Simulation summary

r2SCAN+rVV10 with HSE06 band edges run on vertical ZrSe₂/SnS₂ heterostructure of monolayers finished: CBM of the top layer relative to the bottom layer = -0.00255 eV
r2SCAN+rVV10 with HSE06 band edges run on vertical ZnPS₃/MoS₂ heterostructure of monolayers finished: CBM of the top layer relative to the bottom layer = 0.797 eV